{"compound": "μ-Ta7Ni6", "method": "DFT (r2SCAN)", "magnetic moment [μB per formula unit]": 0.00}
{"compound": "ZnInTiF6", "space_group": "C2/c", "method": "r2SCAN+U", "magnetic moment [μB per formula unit]": 1.00}
{"compound": "K2FeC2O6", "space_group": "Fdd2", "method": "PBE+U", "magnetic moment [μB per formula unit]": 0.00}
{"compound": "MgHg2Te3", "space_group": "Cc", "method": "r2SCANh", "magnetic moment [μB per formula unit]": 0.00}
{"compound": "YAlS3", "space_group": "Pnma", "method": "r2SCAN+rVV10", "magnetic moment [μB per formula unit]": 0.00}
{"compound": "CeHfO4", "space_group": "C2/c", "method": "DFT (r2SCAN)", "magnetic moment [μB per formula unit]": 0.00}
{"compound": "LiVMoO6", "space_group": "Ama2", "method": "DFT (PBE)", "magnetic moment [μB per formula unit]": 0.00}
{"compound": "Rb2WSe4", "space_group": "Pnma", "method": "r2SCAN+rVV10", "magnetic moment [μB per formula unit]": 0.00}